Formula & Space group & Method & Remark & Result \\
\hline
alpha-Bi2Rh & - & r2SCAN with spin–orbit coupling & The undoped crystal's own electrons and holes change the coefficient by 10 μV/K or more up to 10²⁰ per cm³ at 300 K, up to 10²¹ at 600 K and up to 10²¹ at 900 K, and the second set's often at heavier doping and lower temperature too. Those values, of which some even have their sign reversed, hang on the overlap, and on giving electrons and holes the same relaxation time. HSE06 gives these bands no gap & thermoelectric power of the undoped crystal at 300 K with density-of-states scattering -43 μV K⁻¹; thermoelectric power of the undoped crystal at 600 K with density-of-states scattering -32 μV K⁻¹; thermoelectric power of the undoped crystal at 900 K with density-of-states scattering -27 μV K⁻¹ \\
CuAlOSe & P4/nmm & r2SCAN with spin–orbit coupling & The undoped crystal's own electrons and holes change the coefficient by 10 μV/K or more up to 10²¹ per cm³ at 300 K, up to 10²¹ at 600 K and up to 10²¹ at 900 K, and the second set's often at heavier doping and lower temperature too. Those values hang on the overlap, and on giving electrons and holes the same relaxation time. r2SCAN can close a real gap. HSE06 gives these bands no gap & thermoelectric power of the undoped crystal at 600 K with density-of-states scattering -20 μV K⁻¹; thermoelectric power of the undoped crystal at 900 K with density-of-states scattering -31 μV K⁻¹ \\
KPt2Se3 & R-3m, rhombohedral & r2SCAN with spin–orbit coupling & The undoped crystal's own electrons and holes change the coefficient by 10 μV/K or more up to 10¹⁹ per cm³ at 900 K, and the second set's often at heavier doping and lower temperature too. Those values, of which some even have their sign reversed, hang on the gap, and on giving electrons and holes the same relaxation time. r2SCAN usually makes a gap too narrow. HSE06 gives these bands a gap of 1.44 eV & thermoelectric power of the undoped crystal at 600 K with density-of-states scattering -754 μV K⁻¹; thermoelectric power of the undoped crystal at 900 K with density-of-states scattering -522 μV K⁻¹ \\
IrPSb & P21/c, monoclinic & HSE06 with spin–orbit coupling & - & thermoelectric power of the undoped crystal at 900 K with density-of-states scattering 695 μV K⁻¹ \\